- MgPt7 (Fm-3m): Eliashberg theory (on r2SCAN's linear response, with PBEsol's spin-orbit correction) λ⟨ω²⟩ 80 meV², r2SCAN logarithmically averaged phonon energy ħω_log, with the spin-orbit coupling correction if any 11.5 meV